DFT results

## double perovskite Cs2CuSbCl6, temperature: 300, bands: hse06, carriers: electrons, doping: 19
strained cells' levels (r²SCAN, without spin-orbit coupling) results
electrons' deformation potential: 2.7 eV

## ordered Mg0.4Hg0.2Zn0.4Se [I-4m2, no. 119]
strained cells' levels (r²SCAN, without spin-orbit coupling) results
electrons' deformation potential: 4.3 eV

## BaYCuTe3 [Cmcm, no. 63]
strained cells' levels (r²SCAN, without spin-orbit coupling) results
electrons' deformation potential: 1.7 eV

## BiRhTe [P213, no. 198]
strained cells' levels (r²SCAN, without spin-orbit coupling) results
electrons' deformation potential: 2.4 eV

## Cu2ZnSiSe3S [Cm, no. 8]
strained cells' levels (r²SCAN, without spin-orbit coupling) results
electrons' deformation potential: 6.4 eV

## ordered ZnSnSb1.5P0.5 [C2, no. 5], temperature: 900, bands: hse06, carriers: electrons, doping: 19
strained cells' levels (r²SCAN, without spin-orbit coupling) results
electrons' deformation potential: 4.8 eV

## CdAs2Cl2 [R-3m, no. 166], temperature: 900, bands: hse06, carriers: electrons, doping: 19
strained cells' levels (r²SCAN, without spin-orbit coupling) results
electrons' deformation potential: 5.3 eV

## In4SnTe7 [Pmn21]
strained cells' levels (r²SCAN, without spin-orbit coupling) results
electrons' deformation potential: 2.2 eV

## ordered HgW1.5Mo0.5Se3S [R-3m, no. 166]
strained cells' levels (r²SCAN, without spin-orbit coupling) results
electrons' deformation potential: 0.9 eV

## AgHg2AlTe4 [I-42m, no. 121], temperature: 600, bands: hse06, carriers: electrons, doping: 19
strained cells' levels (r²SCAN, without spin-orbit coupling) results
electrons' deformation potential: 5.7 eV

## tetraindium triselenide [Pnnm, no. 58], temperature: 600, bands: hse06, carriers: electrons, doping: 19
strained cells' levels (r²SCAN, without spin-orbit coupling) results
electrons' deformation potential: 2.5 eV